Calculated properties

Compound; Space group; Method; Net moment [μB/formula unit]
ZrSi; Fm-3m; DFT (r2SCAN); 0.00
V5CrPd2; P-4m2; DFT (PBEsol); 0.48
Mn4CoIr3; P6_3/mmc; DFT (r2SCAN); 0.00
InNb3O6; Immm; DFT (r2SCAN); 0.00